{"formula": "Mn5Sb4", "sg": "P-6m2", "xc": "r2SCAN + SOC", "magnetic anisotropy constant K [MJ/m³]": 1.55, "E_MAE [meV per magnetic atom]": 0.36, "μ₀H_a [T]": 3.4, "magnetic hardness parameter κ": 1.23, "BH_max limit [kJ/m³]": 258, "spin magnetization [T]": 1.14}
{"formula": "NaMnP2O7", "sg": "P21", "xc": "r2SCAN + SOC", "magnetic anisotropy constant K [MJ/m³]": 0.26, "E_MAE [meV per magnetic atom]": 0.22, "μ₀H_a [T]": 1.9, "magnetic hardness parameter κ": 1.63, "BH_max limit [kJ/m³]": 25, "spin magnetization [T]": 0.35}
{"formula": "HfMnSb", "sg": "Pnma", "xc": "r2SCAN + SOC", "magnetic anisotropy constant K [MJ/m³]": 0.81, "E_MAE [meV per magnetic atom]": 0.29}
{"formula": "ZrMnIn5", "sg": "P4/mmm", "xc": "r2SCAN + SOC", "magnetic anisotropy constant K [MJ/m³]": -1.13, "E_MAE [meV per magnetic atom]": -1.1}
{"formula": "ZrFe4B", "sg": "P6/mmm", "xc": "r2SCAN + SOC", "magnetic anisotropy constant K [MJ/m³]": -0.36, "E_MAE [meV per magnetic atom]": -0.041, "spin magnetization [T]": 1.27}
{"formula": "MnIr3", "sg": "C2/m", "xc": "r2SCAN + SOC", "magnetic anisotropy constant K [MJ/m³]": 3.20, "E_MAE [meV per magnetic atom]": 1.1}
{"formula": "V5NiRu6", "sg": "Immm", "xc": "r2SCAN + SOC", "magnetic anisotropy constant K [MJ/m³]": 0.11, "E_MAE [meV per magnetic atom]": 0.018, "spin magnetization [T]": 0.06}
{"formula": "Mn2NbGa", "sg": "P4/mmm", "xc": "r2SCAN + SOC", "magnetic anisotropy constant K [MJ/m³]": 0.82, "E_MAE [meV per magnetic atom]": 0.15, "μ₀H_a [T]": 2.2, "magnetic hardness parameter κ": 1.10, "BH_max limit [kJ/m³]": 168, "spin magnetization [T]": 0.92}